DFT results

Calculations on tetragonal Hf$_3$Te$_2$ (I4/mmm) (for T = 300 K) with r²SCAN+rVV10 yield a Λ$_{median}$ of heat-carrying phonons of 39 nm, a thermal-conductivity-weighted median phonon group velocity of 1.9 km/s and a median relaxation time τ of the heat carriers of 17 ps. With DFT-r2SCAN, we obtain for orthorhombic WHoB$_4$ (Pbam) (for T = 300 K) a Λ$_{median}$ of heat-carrying phonons of 250 nm, a thermal-conductivity-weighted median phonon group velocity of 3.8 km/s and a median relaxation time τ of the heat carriers of 65 ps. Calculations on orthorhombic AlYBa$_2$S$_5$ (Cmc2$_1$) (for T = 600 K) with r²SCAN+rVV10 yield a Λ$_{median}$ of heat-carrying phonons of 13 nm, a thermal-conductivity-weighted median phonon group velocity of 2.1 km/s and a median relaxation time τ of the heat carriers of 6.0 ps. Calculations on cubic ordered Mg$_{0.75}$Zn$_{0.25}$S (P$\bar{4}$3m) (for T = 600 K) with DFT-r2SCAN yield a Λ$_{median}$ of heat-carrying phonons of 30 nm, a thermal-conductivity-weighted median phonon group velocity of 3.1 km/s and a median relaxation time τ of the heat carriers of 9.7 ps. Calculations on double perovskite RuGdSr$_2$O$_6$ (for T = 300 K) with DFT-r2SCAN yield a Λ$_{median}$ of heat-carrying phonons of 26 nm, a thermal-conductivity-weighted median phonon group velocity of 2.8 km/s and a median relaxation time τ of the heat carriers of 8.7 ps. Calculations on perovskite YGaO3 (Pnma) (at 600 K) with DFT-r2SCAN yield a Λ$_{median}$ of heat-carrying phonons of 17 nm, a thermal-conductivity-weighted median phonon group velocity of 3.5 km/s and a median relaxation time τ of the heat carriers of 3.9 ps. Calculations on orthorhombic FeYSr$_2$O$_5$ (Cmc2$_1$) (for T = 600 K) with r²SCAN+U yield a Λ$_{median}$ of heat-carrying phonons of 7.8 nm, a thermal-conductivity-weighted median phonon group velocity of 2.6 km/s and a median relaxation time τ of the heat carriers of 2.8 ps. Calculations on Ca3BN3 (P63/m) (at 600 K) with DFT-r2SCAN yield a Λ$_{median}$ of heat-carrying phonons of 12 nm, a thermal-conductivity-weighted median phonon group velocity of 3.6 km/s and a median relaxation time τ of the heat carriers of 3.2 ps. Calculations on orthorhombic NbScO$_4$ (Pnc2) (for T = 300 K) with DFT-r2SCAN yield a Λ$_{median}$ of heat-carrying phonons of 30 nm, a thermal-conductivity-weighted median phonon group velocity of 3.5 km/s and a median relaxation time τ of the heat carriers of 7.2 ps. With DFT-r2SCAN, we obtain for trigonal SrSbAsO$_6$ (P312) (for T = 300 K) a Λ$_{median}$ of heat-carrying phonons of 34 nm, a thermal-conductivity-weighted median phonon group velocity of 3.1 km/s and a median relaxation time τ of the heat carriers of 12 ps. With r²SCAN+rVV10, we obtain for rhombohedral Pt$_2$Te$_3$ (R$\bar{3}$m) (for T = 600 K) a Λ$_{median}$ of heat-carrying phonons of 22 nm, a thermal-conductivity-weighted median phonon group velocity of 1.7 km/s and a median relaxation time τ of the heat carriers of 11 ps. Calculations on double perovskite WMnCa$_2$O$_6$ (for T = 600 K) with r²SCAN+U yield a Λ$_{median}$ of heat-carrying phonons of 11 nm, a thermal-conductivity-weighted median phonon group velocity of 3.0 km/s and a median relaxation time τ of the heat carriers of 2.9 ps. Calculations on orthorhombic Mn$_6$SrO$_{11}$ (Cmc2$_1$) (for T = 300 K) with r²SCAN+U yield a Λ$_{median}$ of heat-carrying phonons of 21 nm, a thermal-conductivity-weighted median phonon group velocity of 3.4 km/s and a median relaxation time τ of the heat carriers of 6.0 ps. Calculations on Mn2Ga2S5 (P-3m1) (at 300 K) with r²SCAN+rVV10 yield a Λ$_{median}$ of heat-carrying phonons of 28 nm, a thermal-conductivity-weighted median phonon group velocity of 2.5 km/s and a median relaxation time τ of the heat carriers of 9.3 ps. With r²SCAN+U, we obtain for monoclinic MnLi$_2$O$_3$ (for T = 600 K) a Λ$_{median}$ of heat-carrying phonons of 11 nm, a thermal-conductivity-weighted median phonon group velocity of 5.0 km/s and a median relaxation time τ of the heat carriers of 1.9 ps. With DFT-r2SCAN, we obtain for hexagonal ReNa$_2$O$_3$ (P6$_3$/mcm) (for T = 300 K) a Λ$_{median}$ of heat-carrying phonons of 25 nm, a thermal-conductivity-weighted median phonon group velocity of 2.4 km/s and a median relaxation time τ of the heat carriers of 10 ps. With DFT-r2SCAN, we obtain for melilite-type Be$_2$Y$_2$GeO$_7$ (for T = 600 K) a Λ$_{median}$ of heat-carrying phonons of 21 nm, a thermal-conductivity-weighted median phonon group velocity of 4.0 km/s and a median relaxation time τ of the heat carriers of 4.5 ps. Calculations on ZnSiAsP (I212121) (at 300 K) with DFT-r2SCAN yield a Λ$_{median}$ of heat-carrying phonons of 310 nm, a thermal-conductivity-weighted median phonon group velocity of 3.1 km/s and a median relaxation time τ of the heat carriers of 80 ps. With r²SCAN+rVV10, we obtain for trigonal SnInSe (P$\bar{3}$m1) (for T = 300 K) a Λ$_{median}$ of heat-carrying phonons of 34 nm, a thermal-conductivity-weighted median phonon group velocity of 1.5 km/s and a median relaxation time τ of the heat carriers of 21 ps. Calculations on hexagonal RuCo$_3$ (P$\bar{6}$m2) (for T = 600 K) with DFT-r2SCAN yield a Λ$_{median}$ of heat-carrying phonons of 4.2 nm, a thermal-conductivity-weighted median phonon group velocity of 2.3 km/s and a median relaxation time τ of the heat carriers of 1.7 ps. With r²SCAN+rVV10, we obtain for tetragonal MgCu$_2$SiTe$_4$ (I$\bar{4}$2m) (for T = 600 K) a Λ$_{median}$ of heat-carrying phonons of 57 nm, a thermal-conductivity-weighted median phonon group velocity of 1.9 km/s and a median relaxation time τ of the heat carriers of 26 ps. Calculations on hexagonal BeLiSb (P6$_3$mc) (for T = 300 K) with DFT-r2SCAN yield a Λ$_{median}$ of heat-carrying phonons of 40 nm, a thermal-conductivity-weighted median phonon group velocity of 2.5 km/s and a median relaxation time τ of the heat carriers of 18 ps. Calculations on orthorhombic ZrScAgS$_4$ (Imma) (for T = 300 K) with DFT-r2SCAN yield a Λ$_{median}$ of heat-carrying phonons of 33 nm, a thermal-conductivity-weighted median phonon group velocity of 2.1 km/s and a median relaxation time τ of the heat carriers of 14 ps. With DFT-r2SCAN, we obtain for SrAg2O4 (I41/a) (at 600 K) a Λ$_{median}$ of heat-carrying phonons of 34 nm, a thermal-conductivity-weighted median phonon group velocity of 2.7 km/s and a median relaxation time τ of the heat carriers of 12 ps.